Simulation summary

- LuScO2I2 [C2/m, monoclinic]: r2SCAN+rVV10 volume of the conventional unit cell 566.4 Å³, number of formula units Z 4
- W2Nb [Cmmm]: r2SCAN+D3(BJ) conventional cell volume (12 atoms) 195.5 Å³
- BaB2C2 [I4/mcm, tetragonal]: PBEsol+D3(BJ) unit cell volume 254.4 Å³, number of formula units Z 4
- Cd2SnS3 [P-3m1]: MACE-MPA-0 (machine-learned potential) volume of the conventional unit cell 133.2 Å³, number of formula units Z 1, volume per atom 22.21 Å³
- SrCd4O5 [I4/m, tetragonal]: r2SCAN volume of the conventional unit cell (20 atoms) 275.4 Å³, volume per atom 13.77 Å³
- BaFe2O4 (barium monoferrite) [F-43m, cubic]: r2SCAN+U cell volume V (28 atoms) 590.0 Å³
- Ti6PdAg [Pm-3, cubic]: PET-OMAD-S (machine-learned potential) unit cell volume 127.2 Å³, number of formula units Z 1
- HfTa2C3 [P-3m1, trigonal]: MACE-MPA-0 (machine-learned potential) conventional cell volume 138.3 Å³, number of atoms in the cell 12